Simulation summary

r2SCAN+rVV10 run on SrCaMgSbP (Cmc2₁) finished: calculated minimum direct band gap = 1.36 eV, calculated electronic band gap Eg with SOC included = 1.14 eV
r2SCAN with spin–orbit coupling run on FeAu₂InO₆ (C2/c) finished: magnetocrystalline anisotropy coefficient = 0.26 MJ/m³, magnetic anisotropy ΔE = 0.20 meV per magnetic atom
SevenNet-l3i5+D3(BJ) (machine-learned potential) run on Y₂ScAlO₆ (R3̄) finished: heat of formation = -3.46 eV per atom
r2SCAN shifted to the HSE06 gap run on Be2Si2AsP3 (C2) finished: long-wavelength limit of the optical refractive index n∞ = 2.95, clamped-ion dielectric permittivity ε(∞) = 8.69, refractive index at 589 nm = 3.18, double refraction at long wavelengths = 0.023, birefringence Δn at 589 nm = 0.035, photon energy at which the direct absorption coefficient reaches 1 μm⁻¹ = 3.04 eV
r²SCAN run on BaAu₄Ga₂Al (R3̄m) finished: Drude plasma energy ħΩ_p = 5.37 eV, √⟨v_F²⟩ = 9.11 ×10⁵ m/s, resistivity–mean free path product (ρλ) = 16.5 ×10⁻¹⁶ Ω m², minimum plasma frequency = 2.29 eV, maximum plasma energy ħω_p = 6.38 eV, product of bulk resistivity and mean free path (ρ0λ) along the optimal axis = 12.1 ×10⁻¹⁶ Ω m²
r²SCAN run on apatite-type NaSr₃Gd(PO₄)₃F, at 300 K finished: percentage ratio of third-order to harmonic forces under classical thermal sampling = 14, Γ_4ph as a percentage of Γ_total for heat-carrying phonons = 13, percent of lattice heat conduction due to interband phonon tunneling = 31
r²SCAN run on SrAgGa₂ (Cmcm) finished: per-atom electron population of the occupied Ag(4d) states = 9.8, mean energy of the filled silver 4d states measured from the Fermi level = -5.02 eV, per-atom electron population of the occupied Ga(4s) states = 1.3, mean energy of the filled gallium 4s states measured from the Fermi level = -6.14 eV, per-atom electron population of the occupied Ga(4p) states = 2.5, mean energy of the filled gallium 4p states measured from the Fermi level = -2.35 eV
r²SCAN run on Y₃Mg₃RhIrCu (P6̄) finished: average Bader charge of Y = 1.57 e, average Bader charge of Mg = 1.36 e, average Bader charge of Rh = -2.76 e, average Bader charge of Ir = -3.08 e, average Bader charge of Cu = -2.95 e
r²SCAN run on Y5Ge (Pnma) finished: atomic volume = 30.7 Å³/atom
r²SCAN run on Ag₂Al₃ (P1̄) finished: CIE L* = 91, redness (a*) = 1, CIE 1976 b* coordinate = 3, chroma C* = 3
r²SCAN run on Pd₂Pt₃Ag (P4/mmm) finished: absolute value of the spin moment μS at the Pd site (SOC included) = 0.17 Bohr magnetons, total spin magnetic moment with spin-orbit coupling = 0.75 μB per formula unit
r2SCAN+rVV10 with HSE06 band edges run on Cd₃Te₂Se (Cc), Er(Cd), site 4a at 0 0.08 0, in the growth that favours it most finished: midgap formation energy = 1.03 eV
GLLB-SC run on PbS (P6₃mc), -2% biaxial strain in the (0001) plane finished: electron effective mass m* = 0.23 m0; vs lab value: unstrained PbS (Fm-3m): electron mass = 0.1 m_e
PET-OMat-S (machine-learned potential) run on Cr3Pt12Al (P4/mmm) finished: lowest optical phonon frequency at Γ (imaginary shown as negative) = 43.89 cm⁻¹
r2SCAN+rVV10 run on CsLaTeCl₂ (Cmcm) finished: magnitude of the La quadrupole coupling constant = 73.9 MHz, highest nuclear quadrupole resonance frequency of lanthanum = 15.8 MHz, electric field gradient Vzz at Te = -13.4 ×10²¹ V/m², electric field gradient asymmetry η at the tellurium nucleus = 0.01, electric field gradient Vzz at Cl = 1.92 ×10²¹ V/m², electric field gradient asymmetry η at the chlorine nucleus = 0.18
r²SCAN run on Ca₂Zn₆In (P3̄m1) finished: interband imaginary permittivity ε″ at 3 eV = 9.7, interband imaginary permittivity ε″ at 5 eV = 3.9